Crystal; Symmetry; Functional; Result
YB₆(110) [Pm-3m] on top of CaGa₂As₂(11-20) [R-3m]; -; r²SCAN+rVV10; "minimum distance across the interface d_min 2.05 angstrom; interface dipole Δ 1.68 eV"
ordered Ga₀.₈₇₅Al₀.₁₂₅P; #216; r²SCAN+SOC; intrinsic charge-carrier density (ni, 900 K) 1.5e+15 cm⁻³
Ta₂Nb₃Mo₂; #12; r2SCAN meta-GGA; V/N 17.3 Å³ per atom
K₃RhO₄; #2; r2SCAN meta-GGA; "principal EFG component Vzz at the Rh site -31.4 ×10²¹ V/m²; electric field gradient asymmetry η at the rhodium nucleus 0.15"